{"compound": "Cu₂HfTe₃", "space_group": "C2/m, monoclinic", "method": "HSE06", "calculated band gap [eV]": 0.47}
{"compound": "TiRhIrSn", "space_group": "I-4m2", "method": "r²SCAN", "shear modulus [GPa]": 92.8, "Young's modulus [GPa]": 244, "Poisson ratio": 0.32, "density [g/cm³]": 12.3, "hydrostatic bulk modulus [GPa]": 220, "universal anisotropy index": 0.56}
{"compound": "amorphous Si–Al–B–O (21.4 at.% Si, 9.6 at.% Al, 4.6 at.% B and 64.3 at.% O)", "method": "r²SCAN+rVV10", "remark": "a learned potential made the glass", "mean Born charge (Al) [e]": 2.67, "mean Born charge (B) [e]": 2.17, "mean Born charge (O) [e]": -1.62, "mean Born charge (Si) [e]": 3.18}
{"compound": "largely disordered Zr₃La electrode on amorphous HfSiO₄, interfacial oxygen 4.5 nm⁻²", "method": "r²SCAN with HSE06 band edges", "remark": "a learned potential made the glass; doubtful", "hole barrier [eV]": 5.063}
{"compound": "LiBaAgVSe4", "space_group": "I-4", "method": "MGGAC", "density of states within about 0.2 eV of the Fermi level [states/eV per atom]": 0.189, "spin polarisation near the Fermi level [%]": 99.80, "largest spin moment on one atom [μB]": 1.187}
{"compound": "Ag₄Bi₃InS₈", "space_group": "R3̄m, rhombohedral", "method": "r²SCAN+SOC", "remark": "The undoped crystal's own electrons and holes change the coefficient by 10 μV/K or more up to 10²⁰ per cm³ at 300 K, up to 10²¹ at 600 K and up to 10²¹ at 900 K, and the second set's often at heavier doping and lower temperature too. Those values hang on the overlap, and on giving electrons and holes the same relaxation time. r2SCAN can close a real gap. HSE06 gives these bands a gap of 0.06 eV", "undoped Seebeck coefficient (a, 300 K) [μV/K]": 41, "undoped Seebeck coefficient (a, 600 K) [μV/K]": 49, "undoped Seebeck coefficient (a, 900 K) [μV/K]": 51, "undoped Seebeck coefficient (c, 300 K) [μV/K]": 41, "undoped Seebeck coefficient (c, 600 K) [μV/K]": 52, "undoped Seebeck coefficient (c, 900 K) [μV/K]": 53}
{"compound": "Ba₃MnO₉Sb₂", "space_group": "C2/c, monoclinic", "system": "T/K = 300", "method": "r²SCAN+U", "lattice thermal conductivity within one 100 nm grain (a) [W/(m K)]": 1.5, "lattice thermal conductivity within one 100 nm grain (b) [W/(m K)]": 1.5, "lattice thermal conductivity within one 100 nm grain (c) [W/(m K)]": 1.6}
{"compound": "CuF₂O₂Sr₂", "space_group": "I4/mmm, tetragonal", "system": "T/K = 600", "method": "r²SCAN", "frequency below which heat is carried (50%) [cm-1]": 80, "frequency below which heat is carried (90%) [cm-1]": 263}
{"compound": "TaBO4", "space_group": "I41/amd", "system": "electrons", "method": "r²SCAN+SOC", "highest power factor over relaxation time (300 K) [×10¹⁰ W/(m K² s)]": 25, "highest power factor over relaxation time (600 K) [×10¹⁰ W/(m K² s)]": 36, "highest power factor over relaxation time (900 K) [×10¹⁰ W/(m K² s)]": 39}
{"compound": "C₁₀H₁₄Cu₂N₄O₈", "space_group": "P1̄, triclinic", "method": "r²SCAN+rVV10", "effective density of valence states at 300 K [per cm³]": 6.2e+20, "distance to the next valence band of its spin [eV]": 0.16, "distance to the valence top of the other spin [eV]": 0.12}
{"compound": "Cd₂Cl₇CsNa₂", "space_group": "I4/mmm, tetragonal", "method": "r²SCAN+rVV10 shifted to the HSE06 gap", "onset of direct absorption at 1 per μm [eV]": 4.26, "calculated onset above band gap [eV]": 0.45, "onset of direct absorption at 10 per μm [eV]": 5.69, "direct absorption at 589 nm [per μm]": 0.00, "efficiency of an ideal solar cell 0.5 μm thick by direct absorption [%]": 0.0}
{"compound": "SrCaHf2O6", "space_group": "P4/mmm", "method": "MACE-MPA-0 (machine-learned potential)", "bulk modulus [GPa]": 167}
{"compound": "HfTaGe", "space_group": "I4/mmm", "system": "(001) surface, slab: large", "method": "RPBE", "adsorption energy of H by RPBE [eV]": -0.29, "adsorption energy of N by RPBE [eV]": -0.50, "adsorption energy of H less that of N by RPBE [eV]": 0.215}
{"compound": "AcFeO₆SrTa", "space_group": "Pc, monoclinic", "method": "r²SCAN+U", "largest atomic moment [μB]": 3.45, "magnetisation [T]": 0.00, "lead of parallel spins over the best other order [meV per magnetic atom]": -5}
{"compound": "4H-SiC", "space_group": "P63mc", "method": "r²SCAN", "specific heat at 300 K [J/(g K)]": 0.669}
{"compound": "Cu₃InS₄Ti", "space_group": "P2₁/m, monoclinic", "method": "r²SCAN", "electrons per atom (filled shells, Cu 3d)": 9.7, "band centre from the valence band top (filled shells, Cu 3d) [eV]": -2.31, "electrons per atom (filled shells, In 5s)": 1.9, "band centre from the valence band top (filled shells, In 5s) [eV]": -3.11, "electrons per atom (filled shells, In 5p)": 0.9, "electrons per atom (filled shells, Ti 3d)": 2.8}